barium manganese oxide (BaMn2O3) (Immm, no. 71), double counting: following, kelvin: 600 by PBEsol+DMFT at 600 K, paramagnetic → E_g (DMFT, paramagnetic) 2.6 eV, maximum persistent local magnetic moment along one axis in the paramagnetic state (DMFT) 4.8 μB, largest instantaneous local magnetic moment along one axis from DMFT 4.83 μB